Calculated properties

Task: estimate the HSE result for AlCuP<sub>2</sub>Se<sub>6</sub> (R3, no. 146).
Answer: optical permittivity ε<sub>opt</sub> 7.24, refractive index 2.69, birefringence Δn 0.701, below-gap reflectance 0.210 and electronic polarisability 37.1 Å³ per formula unit

Task: estimate the r2SCAN and r2SCAN+rVV10 result for In<sub>2</sub>Ba<sub>4</sub>Se<sub>2</sub>S<sub>5</sub> (P4/mbm, no. 127).
Answer: optical permittivity ε<sub>opt</sub> 5.36, ionic part of the relative permittivity 7.36, refractive index 2.31, birefringence Δn 0.123, below-gap reflectance 0.157 and electronic polarisability 52.3 Å³ per formula unit

Q: What does HSE give for C<sub>10</sub>H<sub>24</sub>CdCl<sub>2</sub>N<sub>4</sub>S<sub>2</sub> (P-1, no. 2)?
A: The optical permittivity ε<sub>opt</sub> is 2.66, the refractive index is 1.63, the birefringence Δn is 0.180, the below-gap reflectance is 0.058 and the electronic polarisability is 37.5 Å³ per formula unit.

Task: estimate the HSE result for VFeZnO<sub>4</sub> (C2/m, no. 12).
Answer: optical permittivity ε<sub>opt</sub> 4.89, refractive index 2.21, birefringence Δn 0.052, below-gap reflectance 0.142 and electronic polarisability 10.1 Å³ per formula unit